When SrAg2Ge2 (space group I4/mmm, no. 139) is calculated with r²SCAN, the elastic compliance sum S11 + S12 at 0 K is 10.0 1/TPa, the S13 at 0 K is -4.42 1/TPa and the S33 at 0 K is 12.5 1/TPa. When CaFeO2 (space group P-421m, no. 113) is calculated with r²SCAN+U, the elastic compliance sum S11 + S12 at 0 K is 3.59 1/TPa, the S13 at 0 K is -2.36 1/TPa and the S33 at 0 K is 12.6 1/TPa.